First-principles data

formula & symmetry & theory & result \\
\hline
MgHfN$_2$ & R-3m & DFT-r2SCAN & electron mass (in the ab plane) 0.36 m_e; electron mass (along c) 0.41 m_e \\
Li$_2$(OH)At & Pnma & DFT-r2SCAN & electron mass (along b) 0.33 m_e; electron mass (along c) 0.34 m_e; electron mass (along a) 0.37 m_e \\
Ca2PaPuO8 & Cmmm & DFT-r2SCAN & electron mass (along c) 4.0 m_e; electron mass (along b) 14 m_e; electron mass (along a) 27 m_e \\
KAsSeS & Cc & r²SCAN+rVV10 & electron mass (along b) 0.32 m_e; electron mass (along c) 0.83 m_e; electron mass (normal to the bc plane) 36 m_e \\
silicon(IV) selenide (SiSe$_2$) & P2$_1$/c & r²SCAN+rVV10 & electron mass (normal to the bc plane) 0.48 m_e; electron mass (along b) 0.78 m_e; electron mass (along c) 0.81 m_e \\
InOAt & Pmmn & r²SCAN+rVV10 & electron mass (along a) 0.11 m_e; electron mass (along c) 0.15 m_e; electron mass (along b) 0.20 m_e \\
Tl$_2$NdTbSe$_4$ & P2/m & r²SCAN+rVV10 & electron mass (along a) 0.44 m_e; electron mass (along b) 0.68 m_e; electron mass (normal to the ab plane) 5.6 m_e \\
C16H19N2Sb & P-1 & r²SCAN+rVV10 & electron mass (along b) 2.5 m_e; electron mass (at 9° from the normal to the ab plane) 40 m_e \\
rhombohedral antimony tritelluride & - & r²SCAN+rVV10 & electron mass (in the ab plane) 0.12 m_e; electron mass (along c) 0.34 m_e \\
RbNdGeS$_4$ & P2$_1$/m & r²SCAN+rVV10 & electron mass (along b) 0.48 m_e; electron mass (at 3° from a) 0.84 m_e; electron mass (at 3° from the normal to the ab plane) 15 m_e \\
RbCoNbSe$_3$ & P2$_1$/m & DFT-r2SCAN & electron mass (along b) 0.25 m_e; electron mass (at 3° from c) 8.6 m_e; electron mass (at 3° from the normal to the bc plane) 38 m_e \\
CsCeSn2Br8 & P-1 & r²SCAN+U & electron mass (along [1−10]) 10 m_e \\
C$_5$H$_4$CuNS & C2/c & r²SCAN+rVV10 & electron mass (along b) 8.6 m_e; electron mass (at 9° from the normal to the bc plane) 8.9 m_e; electron mass (at 9° from c) 16 m_e \\
C$_6$H$_{22}$Cl$_4$N$_2$Sn & P-1 & r²SCAN+rVV10 & electron mass (at 6° from [01−1]) 0.79 m_e; electron mass (at 15° from [011]) 1.1 m_e; electron mass (at 4° from a) 1.4 m_e \\
YTbRb$_2$S$_4$ & P2/m, No. 10 & r²SCAN+rVV10 & electron mass (at 3° from the normal to the ab plane) 0.69 m_e; electron mass (across that direction) 0.51 m_e \\
SrSnBr4 & P2/m & r²SCAN+rVV10 & electron mass (along b) 0.32 m_e; electron mass (at 3° from c) 1.6 m_e; electron mass (at 3° from the normal to the bc plane) 12 m_e \\
double perovskite Sr$_2$LaBiO$_6$ & - & DFT-r2SCAN & electron mass (at 11° from the normal to the ab plane) 0.56 m_e; electron mass (along b) 0.66 m_e; electron mass (at 11° from a) 0.75 m_e \\
ZnAl2Te2Se2 & P1 & r²SCAN+rVV10 & electron mass (at 22° from b) 0.20 m_e; electron mass (at 22° from a) 0.21 m_e; electron mass (at 5° from the normal to the ab plane) 0.74 m_e \\
Cs$_3$Ho$_3$NpS$_8$ & R-3m & r²SCAN+rVV10 & electron mass (in the ab plane) 2.4 m_e \\
strontium hexafluorozirconate (SrZrF$_6$) & R-3m & DFT-r2SCAN & electron mass (in the ab plane) 9.7 m_e; electron mass (along c) 9.3 m_e \\
ordered Cd$_{0.25}$Zn$_{0.75}$Se & P-4m2 & r²SCAN+rVV10 & electron mass (in the ab plane) 0.12 m_e; electron mass (along c) 0.13 m_e \\
LiGaSiO$_4$ & Pna2$_1$ & DFT-r2SCAN & electron mass (along a) 0.46 m_e; electron mass (along c) 0.50 m_e; electron mass (along b) 0.52 m_e \\
calcium tungsten oxide (CaWO$_4$) & Cmc2$_1$ & DFT-r2SCAN & electron mass (along a) 0.88 m_e; electron mass (along c) 1.4 m_e; electron mass (along b) 4.2 m_e \\
Y2InSbO7 & Imma & DFT-r2SCAN & electron mass (along b) 0.39 m_e; electron mass (along c) 0.39 m_e; electron mass (along a) 0.40 m_e \\